Computed values

rhombohedral Li₂Ba₂PuO₆ (R3̄m, No. 166) was studied in r²SCAN, where its volume equals 14.7 Å³ per atom. CIN (R3m) (at 2 GPa) was studied in r²SCAN+D3(BJ), where its volume equals 22.0 Å³ per atom. trigonal K₃Li₂NbF₉ (P3̄m1, No. 164) was studied in r²SCAN, where its volume equals 13.7 Å³ per atom. Within GGA-PBEsol, cubic NbCu₅ (F4̄3m, No. 216) (under 6 GPa pressure) is found to have a volume of 12.1 Å³ per atom. Within HSE, monoclinic Na₃CrMo₂O₆ (C2/m, No. 12) (remark: not the ground state) is found to have a volume of 10.3 Å³ per atom. Within MACE-MPA-0 (machine-learned potential), BaAgO2 (Cmcm) is found to have a volume of 18.9 Å³ per atom. hexagonal UPdSn (P6₃/mmc, No. 194) was studied in PET-OMat-S (machine-learned potential), where its volume equals 20.9 Å³ per atom. tetragonal RhAuCd₄ (P4/mmm, No. 123) was studied in HSE, where its volume equals 22.5 Å³ per atom. monoclinic K₃Sr₂MoO₆ (C2/m, No. 12) was studied in r²SCAN+U, where its volume equals 16.2 Å³ per atom. monoclinic Sc₂Pd₂Ag (C2/c, No. 15) was studied in r²SCAN, where its volume equals 18.1 Å³ per atom. Within r²SCAN+U, orthorhombic Co₆OF₁₁ (Amm2, No. 38) is found to have a volume of 11.5 Å³ per atom. Within r²SCAN+rVV10, tetragonal Rb₂YbI₄ (I4/mmm, No. 139) is found to have a volume of 47.2 Å³ per atom.